DFT results

According to DFT-PBEsol, BaAu₂SnSb (I4̄m2, #119) (remark: without LO-TO splitting) has a highest Γ-point phonon frequency of 130 cm-1.
According to DFT-PBEsol, Pb₂InPaS₆ (P2₁/c, #14) (remark: without LO-TO splitting) has a highest Γ-point phonon frequency of 363 cm-1.
According to SevenNet-l3i5+D3(BJ) (machine-learned potential), Au₅FCl₄ (I4/mmm, #139) (remark: without LO-TO splitting) has a highest Γ-point phonon frequency of 328 cm-1.
At the PET-OMat-S (machine-learned potential) level, HgGa4Sb4S (R3m) (remark: without LO-TO splitting) shows a highest Γ-point phonon frequency of 313 cm-1.
According to DFT-HSE06, Nb₆CN₅ (P3̄m1, #164) (remark: without LO-TO splitting) has a highest Γ-point phonon frequency of 708 cm-1.
According to PBEsol+U, MnTi₂O₆ (P4₂/mnm, #136) (remark: without LO-TO splitting) has a highest Γ-point phonon frequency of 784 cm-1.
According to DFT-PBEsol, Ti2W (I4/mmm) (+3% biaxial strain in the (001) plane, other dimensions held) (remark: without LO-TO splitting) has a highest Γ-point phonon frequency of 264 cm-1.
At the DFT-r2SCAN level, Y₂TiMoO₈ (I4̄, #82) (remark: without LO-TO splitting) shows a highest Γ-point phonon frequency of 882 cm-1.
At the MACE-MPA-0 (machine-learned potential) level, KLiO (Cmce, #64) (remark: without LO-TO splitting) shows a highest Γ-point phonon frequency of 643 cm-1.
According to EAM (force field), Pt₃Au₅ (Cmmm, #65) (remark: doubtful: it relaxed to a cell whose proportions differ from the given one's by over 8%; without LO-TO splitting) has a highest Γ-point phonon frequency of 136 cm-1.
At the r2SCAN+U level, Ca2NbMoO6 (C2/m) (remark: without LO-TO splitting) shows a highest Γ-point phonon frequency of 792 cm-1.
According to DFT-PBEsol, Pb2CdSnSe4 (R3m) (remark: without LO-TO splitting) has a highest Γ-point phonon frequency of 157 cm-1.
According to PET-OMat-S (machine-learned potential), Mo₄Re (I4/m, #87) (remark: without LO-TO splitting) has a highest Γ-point phonon frequency of 243 cm-1.
According to r2SCAN+rVV10, TlGa3Cl8 (C2/m) (remark: has imaginary modes; without LO-TO splitting) has a highest Γ-point phonon frequency of 393 cm-1.
At the r2SCAN+rVV10 level, Rb₂AgCl₃ (Pnma, #62) (remark: without LO-TO splitting) shows a highest Γ-point phonon frequency of 214 cm-1.
According to DFT-PBEsol, strontium aluminum niobate (Fm3̄m, #225) (biaxially strained by -0.5% in the (110) plane) (remark: without LO-TO splitting) has a highest Γ-point phonon frequency of 847 cm-1.
According to DFT-r2SCAN, MgCdZnS₃ (P1, #1) (keeping the MgCdZnSe₃ lattice) (remark: without LO-TO splitting) has a highest Γ-point phonon frequency of 272 cm-1.
According to DFT-r2SCAN, Bi₂(SO₄)(TeO₃)₂ (C2/c, #15) (remark: without LO-TO splitting) has a highest Γ-point phonon frequency of 1105 cm-1.
According to DFT-PBEsol, InPbSb₂ (R3̄m, #166) (remark: without LO-TO splitting) has a highest Γ-point phonon frequency of 107 cm-1.
At the DFT-PBEsol level, Sc₂CSb (P6₃/mmc, #194) (keeping the Ti₂CSb lattice) (remark: without LO-TO splitting) shows a highest Γ-point phonon frequency of 628 cm-1.
According to PET-OMAD-S (machine-learned potential), BaRh₃Pb₂ (P6/mmm, #191) (remark: without LO-TO splitting) has a highest Γ-point phonon frequency of 207 cm-1.
At the PET-OMAD-S (machine-learned potential) level, MgZnTe₂ (I4̄2d, #122) (ε_biax = +1% in the (110) plane, all other strains zero) (remark: without LO-TO splitting) shows a highest Γ-point phonon frequency of 247 cm-1.
According to DFT-PBEsol, Hg₃Zn₂Se₅ (Imm2, #44) (remark: without LO-TO splitting) has a highest Γ-point phonon frequency of 213 cm-1.
According to HISS, La₃As₂Te (Immm, #71) (remark: without LO-TO splitting) has a highest Γ-point phonon frequency of 176 cm-1.
According to SevenNet-l3i5 (machine-learned potential), La2Fe2Al2C (C2/m) (+1.6% biaxial strain in the (001) plane) (remark: without LO-TO splitting) has a highest Γ-point phonon frequency of 840 cm-1.
According to r2SCAN+D3(BJ), Ti3SeS5 (R3) (on the lattice of Zr3SeS5) (remark: without LO-TO splitting) has a highest Γ-point phonon frequency of 302 cm-1.
According to PET-OMAD-S (machine-learned potential), MgCd2ZnSSe3 (Pm) (remark: without LO-TO splitting) has a highest Γ-point phonon frequency of 305 cm-1.
According to DFT-PBEsol, CaSn2 (P-3m1) (remark: without LO-TO splitting) has a highest Γ-point phonon frequency of 159 cm-1.
According to DFT-HSE06, Ti₂PdNiZn₂In₂ (P4̄m2, #115) (remark: without LO-TO splitting) has a highest Γ-point phonon frequency of 258 cm-1.
According to DFT-r2SCAN, CsTlO₂ (R3̄m, #166) (remark: without LO-TO splitting) has a highest Γ-point phonon frequency of 412 cm-1.
According to DFT-r2SCAN, MoWO₆ (P4mm, #99) (biaxially strained by -1% in the (001) plane) (remark: without LO-TO splitting) has a highest Γ-point phonon frequency of 1060 cm-1.
According to GFN1-xTB (tight binding), hcp Cu (P63/mmc) (+1.5% biaxial strain in the (0001) plane) (remark: without LO-TO splitting) has a highest Γ-point phonon frequency of 152 cm-1.